{"compound": "Li2Ca2(CO3)3", "space_group": "R32, No. 155", "method": "DFT-r2SCAN", "net magnetic moment [μB/formula unit]": 0.00}